First-principles data

At the r2SCAN+rVV10 with HSE06 band edges level, a film of zinc selenide (110) (F-43m) on LaCuO$_{2}$ (01-12) (R-3m), coincidence cell 2 shows a valence band offset (ZnSe relative to LaCuO$_{2}$) of 0.102 eV and a conduction band offset (ZnSe relative to LaCuO$_{2}$) of -1.37 eV.
According to r2SCAN+rVV10 with HSE06 band edges, a film of potassium triselenide (110) (Cmc2$_{1}$) on lead titanate (100) (P4mm) has a valence band offset (K$_{2}$Se$_{3}$ relative to PbTiO$_{3}$) of 0.99 eV and a conduction band offset (K$_{2}$Se$_{3}$ relative to PbTiO$_{3}$) of -0.38 eV.
At the r2SCAN+rVV10 with dielectric-dependent hybrid r2SCAN band edges level, a film of zinc silicon arsenide (110) (I-42d) on Ga$_{2}$AsP (100) (P-4m2) [zincblende (110)] (remark: not checked against measurements) shows a valence band offset (ZnSiAs$_{2}$ relative to Ga$_{2}$AsP) of 0.07 eV and a conduction band offset (ZnSiAs$_{2}$ relative to Ga$_{2}$AsP) of -0.01 eV.
At the r2SCAN+rVV10 with HSE06 band edges level, Fm-3m Na2O(111) on I41/a CaMoO4(101), fit 2 shows a valence band offset (Na$_{2}$O relative to CaMoO$_{4}$) of 2.65 eV and a conduction band offset (Na$_{2}$O relative to CaMoO$_{4}$) of 1.42 eV.
At the r2SCAN+rVV10 with HSE06 band edges level, a film of aluminum carbide (0001) (R-3m) on germanium monosulfide (100) (Pnma) shows a valence band offset (Al$_{4}$C$_{3}$ relative to GeS) of 0.139 eV and a conduction band offset (Al$_{4}$C$_{3}$ relative to GeS) of 0.593 eV.
At the r2SCAN+rVV10 with HSE06 band edges level, a film of aluminum arsenide (110) (F-43m) on copper gallium diselenide (110) (I-42d) shows a valence band offset (AlAs relative to CuGaSe$_{2}$) of -0.118 eV and a conduction band offset (AlAs relative to CuGaSe$_{2}$) of 0.498 eV.
At the r2SCAN+rVV10 with HSE06 band edges level, Pmc21 InGaN2(010) [wurtzite (10-10)] on R-3m YOF(0001) shows a valence band offset (InGaN$_{2}$ relative to YOF) of 1.99 eV and a conduction band offset (InGaN$_{2}$ relative to YOF) of -3.08 eV.
At the r2SCAN+rVV10 with dielectric-dependent hybrid r2SCAN band edges level, I-42d MgGeP2(101) on I-42d AgAlSe2(101), fit 3 (remark: this method missed its lab check) shows a valence band offset (MgGeP$_{2}$ relative to AgAlSe$_{2}$) of 0.47 eV and a conduction band offset (MgGeP$_{2}$ relative to AgAlSe$_{2}$) of -0.04 eV.
According to r2SCAN+rVV10 with HSE06 band edges, a film of YCuS$_{2}$ (101) (Pnma) on cadmium selenide (11-20) (P6$_{3}$mc) has a valence band offset (YCuS$_{2}$ relative to CdSe) of -0.01 eV and a conduction band offset (YCuS$_{2}$ relative to CdSe) of 1.19 eV.
At the r2SCAN+rVV10 with HSE06 band edges level, a film of Ba$_{3}$In$_{2}$O$_{6}$ (001) (I4/mmm) on CuRhO$_{2}$ (01-12) (R-3m) shows a valence band offset (Ba$_{3}$In$_{2}$O$_{6}$ relative to CuRhO$_{2}$) of -1.03 eV and a conduction band offset (Ba$_{3}$In$_{2}$O$_{6}$ relative to CuRhO$_{2}$) of -1.21 eV.
According to r2SCAN+rVV10 with HSE06 band edges, a film of rubidium sulfide (111) (Fm-3m) on praseodymium oxyselenide (0001) (P-3m1) (remark: 4f levels left out) has a valence band offset (Rb$_{2}$S relative to Pr$_{2}$O$_{2}$Se) of 0.30 eV and a conduction band offset (Rb$_{2}$S relative to Pr$_{2}$O$_{2}$Se) of 0.26 eV.
According to r2SCAN+rVV10 with HSE06 band edges, a film of HZO (001) (P2$_{1}$) [ferroelectric hafnia (100)] on potassium fluoride (100) (Fm-3m) has a valence band offset (HfZrO$_{4}$ relative to KF) of 1.57 eV and a conduction band offset (HfZrO$_{4}$ relative to KF) of -1.11 eV.
At the r2SCAN+rVV10 level, a film of zinc tin antimonide (110) (I-42d) on silver aluminum telluride (110) (I-42d) (remark: not checked against measurements) shows a valence band offset (ZnSnSb$_{2}$ relative to AgAlTe$_{2}$) of 0.78 eV and a conduction band offset (ZnSnSb$_{2}$ relative to AgAlTe$_{2}$) of -0.74 eV.
According to r2SCAN+rVV10, I-42d AgAlTe2(110) on I-42d AgInSe2(110) (remark: not checked against measurements) has a valence band offset (AgAlTe$_{2}$ relative to AgInSe$_{2}$) of 0.31 eV and a conduction band offset (AgAlTe$_{2}$ relative to AgInSe$_{2}$) of 1.55 eV.
According to r2SCAN+rVV10 with HSE06 band edges, Fm-3m Ar(111) on C2/c Ta2O5(100) has a valence band offset (Ar relative to Ta$_{2}$O$_{5}$) of -2.13 eV and a conduction band offset (Ar relative to Ta$_{2}$O$_{5}$) of 3.60 eV.
According to r2SCAN+rVV10 with HSE06 band edges, a film of tellurium trioxide (11-20) (R-3c) on AlInAs$_{2}$ (100) (P-4m2) [zincblende (110)] has a valence band offset (TeO$_{3}$ relative to AlInAs$_{2}$) of -2.92 eV and a conduction band offset (TeO$_{3}$ relative to AlInAs$_{2}$) of -1.18 eV.